Simulation summary

Ba2ZrGeO6 (P4/mmm) by LDA → cell volume V (10 atoms) 128.5 Å³
Ga$_{2}$Te$_{3}$ (C2/m) by vdW-DF2 → unit-cell volume (20 atoms) 729.3 Å³
Na$_{3}$BeH$_{5}$ (I4/mcm) by r2SCAN+rVV10 → cell volume (36 atoms) 385.9 Å³, volume per atom 10.72 Å³
Ca$_{2}$Fe$_{2}$C$_{3}$ (C2/m) by r2SCAN → unit cell volume (Z = 2) 175.0 Å³
Mg$_{3}$ZnSe$_{2}$Te$_{2}$ (R3m) by HSE06 → unit cell volume (hexagonal axes) 691.3 Å³, number of atoms in the cell 24
half-Heusler TiNiSb by PBEsol → unit cell volume 202.7 Å³, number of formula units Z 4, volume per atom 16.89 Å³
Mo$_{2}$SSe$_{2}$Te (Cm) by PET-OMAD-S+D3(BJ) (machine-learned potential) → volume of the conventional unit cell 462.9 Å³, number of atoms in the cell 24, volume per atom 19.29 Å³
Lu$_{2}$Te$_{3}$ (Fddd) by r2SCAN → unit-cell volume (80 atoms) 2665 Å³
PbLa$_{3}$Te$_{3}$ (C2) by r2SCAN+rVV10 → conventional cell volume (Z = 4) 910.8 Å³
Zr$_{2}$CSe (R-3m) by r2SCAN → unit cell volume (hexagonal axes, 12 atoms) 200.2 Å³
MgOs2O6 (C2/m) by r2SCAN → conventional cell volume (18 atoms) 195.3 Å³, volume per atom 10.85 Å³
CoPd$_{4}$Ni$_{2}$Cu (P4mm) by PBEsol → unit cell volume 101.9 Å³, number of atoms in the cell 8
Sc$_{2}$Ni$_{3}$P$_{4}$ (P-4m2) by r2SCAN → cell volume V 125.0 Å³, number of atoms in the cell 9
bridgmanite (MgSiO3) (Pnma) by r2SCAN → cell volume (20 atoms) 162.5 Å³
Ba$_{2}$ZrSnO$_{6}$ (Fm-3m) by HSE06 → cell volume 574.1 Å³, number of formula units Z 4, volume per atom 14.35 Å³
CuAuSn (P4$_{2}$/mmc) by r2SCAN → unit cell volume 114.9 Å³, number of atoms in the cell 6
ordered HgSe$_{0.75}$S$_{0.25}$ (Pm) by PET-OMat-S+D3(BJ) (machine-learned potential) → conventional cell volume (8 atoms) 208.0 Å³
Na$_{2}$CuAlAs$_{2}$ (Pccm) by r2SCAN → cell volume V 233.4 Å³, number of formula units Z 2
W$_{2}$Zr$_{3}$N$_{5}$ (P-6m2) by TM → cell volume (10 atoms) 113.3 Å³
WSe3 (P4/ncc) by GFN1-xTB (tight binding) (remark: doubtful: it relaxed to a cell whose proportions differ from the given one's by over 8%) → unit-cell volume (16 atoms) 417.1 Å³
YAgSn (F-43m) by HSE06 → unit-cell volume (Z = 4) 302.5 Å³
AgCu2SbSe4 (I-42m) by r2SCAN → unit cell volume 386.6 Å³, number of atoms in the cell 16
KMgAlF$_{6}$ (Imma) by r2SCAN → unit cell volume 488.2 Å³, number of atoms in the cell 36, volume per atom 13.56 Å³
Mg$_{2}$V$_{2}$O$_{7}$ (C2/m) by optB88-vdW → cell volume (22 atoms) 272.8 Å³